{"formula": "Mg4Pd2In3", "sg": "C2/m", "xc": "DFT-r2SCAN", "mean Bader basin volume (Mg) [Å³]": 7.1, "mean Bader basin volume (Pd) [Å³]": 30.2, "mean Bader basin volume (In) [Å³]": 30.8}